First-principles data

β-indium monoselenide | r2SCAN+rVV10 | electron density of states mass: 0.12 m_e | effective density of conduction states at 300 K: 1.1e+18 per cm³ | distance to the next conduction band: 1.03 eV | hole mass: 0.32 m_e | hole density of states mass: 0.71 m_e | effective density of valence states at 300 K: 1.5e+19 per cm³ [measured: InSe (γ, R3m): hole mass 0.17 m_e (along c, photoluminescence)]